formula & space group & theory & result & expt. \\
\hline
MgCo$_{2}$Al$_{3}$ intermetallic & P4/mmm & r²SCAN & zz component of the Mg electric-field-gradient tensor in its principal axis system 0.27 ×10²¹ V/m²; asymmetry parameter of the electric field gradient at Mg 0.00; magnitude of C$_{Q}$(Mg) 1.28 MHz; frequency of the uppermost Mg NQR line 0.383 MHz; zz component of the Co electric-field-gradient tensor in its principal axis system 0.62 ×10²¹ V/m²; asymmetry parameter of the electric field gradient at Co 0.00 & - \\
AlSb & F-43m & r²SCAN & electronic dielectric permittivity ε$_{el}$ (r2SCAN meta-GGA) 10.21 & electronic permittivity 10.24 (zincblende, from refractive index) \\